Within r2SCAN, SrCa2SiO in P4/mmm is found to have an E_above_hull of 60 meV atom⁻¹, an E$_{coh}$ per atom of 4.25 eV atom⁻¹, a DOS at E$_{F}$ of 0.006 per eV per atom, a bare Sommerfeld coefficient of 0.065 mJ/(mol K²) and a density of 3.15 g cm⁻³. Sc$_{2}$ZrCo$_{4}$Ge$_{4}$ (scandium zirconium cobalt germanide) in Immm, No. 71 was studied in r2SCAN, where its E_above_hull equals 20 meV atom⁻¹, its E$_{coh}$ per atom equals 4.95 eV atom⁻¹, its DOS at E$_{F}$ equals 0.53 per eV per atom, its bare Sommerfeld coefficient equals 13.9 mJ/(mol K²) and its density equals 7.09 g cm⁻³. intermetallic CrRuIr$_{2}$ in Pmm2, No. 25 was studied in r2SCAN, where its E_above_hull equals 2 meV atom⁻¹, its E$_{coh}$ per atom equals 6.19 eV atom⁻¹, its DOS at E$_{F}$ equals 0.55 per eV per atom, its bare Sommerfeld coefficient equals 5.16 mJ/(mol K²), its density equals 16.4 g cm⁻³ and its E$_{form}$ (SOC) equals -0.189 eV atom⁻¹. Within r2SCAN, intermetallic La$_{2}$Rh$_{7}$ in R-3m, No. 166 is found to have an E_above_hull of 10 meV atom⁻¹, an E$_{coh}$ per atom of 5.59 eV atom⁻¹, a DOS at E$_{F}$ of 0.92 per eV per atom, a bare Sommerfeld coefficient of 19.44 mJ/(mol K²) and a density of 10.34 g cm⁻³. KMgMnBr6 in P-31c was studied in r2SCAN+U+rVV10, where its E_above_hull equals 77 meV atom⁻¹, its DOS at E$_{F}$ equals 0.77 per eV per atom, its bare Sommerfeld coefficient equals 16.29 mJ/(mol K²) and its density equals 3.57 g cm⁻³. Within r2SCAN, La9ScSn2 in P4/mmm is found to have an E_above_hull of 44 meV atom⁻¹, an E$_{coh}$ per atom of 4.16 eV atom⁻¹, a DOS at E$_{F}$ of 1.09 per eV per atom, a bare Sommerfeld coefficient of 30.8 mJ/(mol K²), a density of 6.41 g cm⁻³ and an E$_{form}$ (SOC) of -0.335 eV atom⁻¹. ordered Ni$_{7}$Ga$_{0.5}$Al$_{0.5}$ in P4/mmm, No. 123 was studied in r2SCAN, where its E_above_hull equals 23 meV atom⁻¹, its E$_{coh}$ per atom equals 4.63 eV atom⁻¹, its DOS at E$_{F}$ equals 1.08 per eV per atom, its bare Sommerfeld coefficient equals 20.40 mJ/(mol K²) and its density equals 8.83 g cm⁻³. Within r2SCAN, CrFe$_{2}$AlB$_{4}$ (chromium iron aluminum boride) in Pmmm, No. 47 is found to have an E_above_hull of 27 meV atom⁻¹, an E$_{coh}$ per atom of 5.45 eV atom⁻¹, a DOS at E$_{F}$ of 0.32 per eV per atom, a bare Sommerfeld coefficient of 6.00 mJ/(mol K²) and a density of 5.69 g cm⁻³. Within r2SCAN, intermetallic MgCuAgAu in P4/nmm, No. 129 is found to have an E_above_hull of 66 meV atom⁻¹, an E$_{coh}$ per atom of 3.21 eV atom⁻¹, a DOS at E$_{F}$ of 0.27 per eV per atom, a bare Sommerfeld coefficient of 2.56 mJ/(mol K²), a density of 10.26 g cm⁻³ and an E$_{form}$ (SOC) of -0.247 eV atom⁻¹. Within r2SCAN, ordered CaMg$_{0.5}$Zn$_{1.5}$Au$_{2}$ in P-4m2, No. 115 is found to have an E_above_hull of 45 meV atom⁻¹, an E$_{coh}$ per atom of 2.95 eV atom⁻¹, a DOS at E$_{F}$ of 0.37 per eV per atom, a bare Sommerfeld coefficient of 4.35 mJ/(mol K²), a density of 8.80 g cm⁻³ and an E$_{form}$ (SOC) of -0.567 eV atom⁻¹. Within r2SCAN+U+rVV10, K$_{2}$NaCu$_{2}$Cl$_{6}$ (potassium sodium copper chloride) in C2/m, No. 12 is found to have an E_above_hull of 74 meV atom⁻¹, a DOS at E$_{F}$ of 0.45 per eV per atom, a bare Sommerfeld coefficient of 11.6 mJ/(mol K²) and a density of 2.58 g cm⁻³. La2CuIn7 in P4mm was studied in r2SCAN, where its E_above_hull equals 55 meV atom⁻¹, its E$_{coh}$ per atom equals 3.29 eV atom⁻¹, its DOS at E$_{F}$ equals 0.30 per eV per atom, its bare Sommerfeld coefficient equals 7.1 mJ/(mol K²) and its density equals 7.37 g cm⁻³. Experimentally, RuSbAs (loellingite, Pnnm) has a density of 8.45 g/cm³ (298 K). Within r2SCAN, RuSbAs in P2/m, No. 10 is found to have an E_above_hull of 102 meV atom⁻¹, an E$_{coh}$ per atom of 4.17 eV atom⁻¹, a DOS at E$_{F}$ of 0.03 per eV per atom, a bare Sommerfeld coefficient of 0.18 mJ/(mol K²), a density of 8.53 g cm⁻³ and an E$_{form}$ (SOC) of -0.265 eV atom⁻¹. Within r2SCAN, Ca3Ag3In in C2/m is found to have an E_above_hull of 53 meV atom⁻¹, an E$_{coh}$ per atom of 2.80 eV atom⁻¹, a DOS at E$_{F}$ of 0.57 per eV per atom, a bare Sommerfeld coefficient of 9.45 mJ/(mol K²) and a density of 5.00 g cm⁻³. Ir2ZnIn4 in R-3m was studied in r2SCAN, where its E_above_hull equals 74 meV atom⁻¹, its E$_{coh}$ per atom equals 3.84 eV atom⁻¹, its DOS at E$_{F}$ equals 0.43 per eV per atom, its bare Sommerfeld coefficient equals 7.14 mJ/(mol K²), its density equals 9.93 g cm⁻³ and its E$_{form}$ (SOC) equals -0.214 eV atom⁻¹. Within r2SCAN, YbPt$_{2}$Si (ytterbium platinum silicide) in Pnma, No. 62 is found to have an E_above_hull of 22 meV atom⁻¹, an E$_{coh}$ per atom of 5.65 eV atom⁻¹, a DOS at E$_{F}$ of 1.33 per eV per atom, a bare Sommerfeld coefficient of 12.60 mJ/(mol K²), a density of 14.24 g cm⁻³ and an E$_{form}$ (SOC) of -1.135 eV atom⁻¹.